Simulation summary

Within r²SCAN+U+rVV10, Na2CdMnBr6 (R3, No. 146) is found to have a m* of holes parallel to the (001) plane of 1.7 m₀ and an effective hole mass along the crystallographic c axis of 1.2 m₀. Within DFT-r2SCAN, BaHI3O9 (P2_1/c, No. 14) is found to have a hole effective mass perpendicular to the bc plane of 3.5 m₀, a hole eff. mass (b direction) of 4.2 m₀ and an effective hole mass along the crystallographic c axis of 12 m₀. Within DFT-r2SCAN, SrVHTeO6 (P2_1/c, No. 14) is found to have a hole eff. mass (b direction) of 3.2 m₀ and an effective mass of holes at 28° to the bc-plane normal of 12 m₀. orthorhombic sodium fluoborate was studied in DFT-r2SCAN, where its hole effective mass along [100] equals 5.2 m₀, its hole eff. mass (b direction) equals 7.1 m₀ and its effective hole mass along the crystallographic c axis equals 23 m₀.